{"compound": "La2Cu2Si3", "space_group": "Cmcm", "method": "r2SCAN", "La-5d N(E_F) per eV per La atom": 0.27, "La-4f N(E_F) per eV per La atom": 0.054, "Cu-3d N(E_F) per eV per Cu atom": 0.052, "Si-3p N(E_F) per eV per Si atom": 0.13}